Ba₁₀Ru₂O₁₃ in Cmmm, #65
functional: r2SCAN
magnetic moment per formula unit: 0.00 μB

Y₂FeAg in P4/mmm, #123
functional: HSE06
remark: another spin order may be lower
magnetic moment per formula unit: 1.53 μB

MnZnSb in R3m, #160
functional: r2SCAN
magnetic moment per formula unit: 0.00 μB

Ag₂₄BiO₄(PO₄)₇ in I23, #197
functional: r²SCANh
total magnetic moment per formula unit: 0.00 μB

Fe₅Tl in P4/mmm, #123
functional: PBEsol
remark: doubtful; another spin order may be lower
net magnetic moment: 11.57 μB per formula unit

Na₂YInO₄ in C2/m, #12
functional: r2SCAN
magnetic moment per formula unit: 0.00 μB

K₃MnRe₂O₉ in P-3m1, #164
functional: r²SCAN+U
total magnetic moment per formula unit: 4.00 μB

Fe₂GeO₄ in Fd-3m, #227
functional: r²SCAN+U
remark: in its own antiferromagnetic order
total magnetic moment: 0.00 μB/formula unit

Sr₂ZnSiS₅ in P4/nmm, #129
functional: r2SCAN
net moment: 0.00 μB per formula unit

BaCo₂GeO₆ in C2/c, #15
functional: r²SCAN+U
total spin moment: 0.00 μB/formula unit

NaZn₂GaTe₄ in I-4, #82
functional: r2SCAN
total spin moment: 0.00 μB per formula unit

UGa₂ in P6/mmm, #191
functional: PBE
net moment: 0.00 μB per formula unit